Na$_2$Ni$_3$O$_6$ (#12) / r2SCAN+U / cell volume per atom: 10 Å3/atom
AuAgBiSe$_3$ (#11), (0 1 0)-oriented surface, 6.1 Å film / DFT-HSE06 (remark: doubtful: it includes the strain energy of another functional's geometry) / surface formation energy: 0.2 J/m2